Simulation summary

Crystal	Space group	Method	Remark	Total spin moment [μB per formula unit]
rhombohedral CoMnO₃	R3	rVV10+U	doubtful: the result may owe much to the strain of another method's geometry; another spin order may be lower	3.87